{"formula": "Ac-Bi compound AcBi", "sg": "Fm-3m, #225", "xc": "r2SCAN", "remark": "metallic, and in good metals electrons carry most of the heat", "Debye-averaged speed of sound [km s⁻¹]": 1.98, "max. P-wave velocity VP over all directions [km s⁻¹]": 3.62, "speed of the slowest acoustic mode in its slowest direction [km s⁻¹]": 1.50, "longitudinal acoustic impedance of the polycrystalline aggregate [MRayl]": 27.6, "Cahill–Watson–Pohl κL,min at room temperature [W m-1 K-1]": 0.31}
{"formula": "ytterbium telluride", "sg": "Fm-3m, #225", "xc": "r2SCAN", "Debye-averaged speed of sound [km s⁻¹]": 2.13, "max. P-wave velocity VP over all directions [km s⁻¹]": 3.69, "speed of the slowest acoustic mode in its slowest direction [km s⁻¹]": 1.65, "longitudinal acoustic impedance of the polycrystalline aggregate [MRayl]": 26.0, "Cahill–Watson–Pohl κL,min at room temperature [W m-1 K-1]": 0.39}
{"formula": "Cu2GaAlS4 (copper gallium aluminum sulfide)", "sg": "I-42m, #121", "xc": "r2SCAN", "Debye-averaged speed of sound [km s⁻¹]": 3.44, "max. P-wave velocity VP over all directions [km s⁻¹]": 6.35, "speed of the slowest acoustic mode in its slowest direction [km s⁻¹]": 2.37, "longitudinal acoustic impedance of the polycrystalline aggregate [MRayl]": 23.5, "Cahill–Watson–Pohl κL,min at room temperature [W m-1 K-1]": 0.86}